Simulation summary

With DFT-PBE, we obtain for B20 CoSi in P213 a cell volume (8 atoms) of 87.29 Å³ and a volume per atom of 10.91 Å³.
Calculations on BiCl2NdO2 in P4/nmm with r2SCAN+rVV10 yield a volume of the unit cell (12 atoms) of 220.9 Å³ and a volume per atom of 18.41 Å³.
With DFT-r2SCAN, we obtain for ordered NaFeSe0.5S1.5 in P21 a unit-cell volume of 382.7 Å³ and a number of atoms in the cell of 16.
Calculations on Co4Ir3Ru in Cm with DFT-r2SCAN (remark: doubtful) yield a unit cell volume (16 atoms) of 204.5 Å³.